cubic BaSrZrSnO6 in F-43m by SevenNet-0+D3(BJ) (machine-learned potential) → volume of the conventional unit cell 577.0 Å³, number of atoms in the cell 40
monoclinic Zr8O2N3 in C2/m by DFT (r2SCAN) → volume of the conventional unit cell 385.6 Å³, number of atoms in the cell 26
monoclinic Zr4Zn2O in C2/m by DFT (r2SCAN) → volume of the conventional unit cell 245.6 Å³, number of atoms in the cell 14
K2TlAsS3 in P213 by r2SCAN+rVV10 → volume of the conventional unit cell 797.4 Å³, number of formula units Z 4
monoclinic NbWGaC in Pm by DFT (PBEsol) → volume of the conventional unit cell (8 atoms) 108.1 Å³, volume per atom 13.52 Å³
orthorhombic Sc2InYN4 in Cmmm by DFT (PBEsol) → volume of the conventional unit cell 197.3 Å³, number of atoms in the cell 16
monoclinic InAl2Sb3 in C2 by DFT (r2SCAN) → volume of the conventional unit cell 750.6 Å³, number of formula units Z 4
rhombohedral RbTbTe2 in R-3m by r2SCAN+rVV10 → volume of the conventional unit cell (hexagonal axes, 12 atoms) 442.4 Å³